r²SCAN+U predicts that SrNiP2O7 [P21/c] (at 300 kelvin) has a κ_lat of 2.5 W/(m K), an isotopically pure κ_ph of 2.5 W/(m K), a lattice thermal conductivity at a grain size of 100 nm of 1.9 W/(m K), a lattice thermal diffusivity α_L of 1.1 mm²/s, an isochoric heat capacity per unit volume of 2.19 MJ/(m³ K) and a heat-capacity-weighted relative anharmonic linewidth (% of phonon frequency) of 1.9.
rev-vdW-DF2 gives TiTe3 [P21/m] a ΔE_f of -0.51 eV/atom.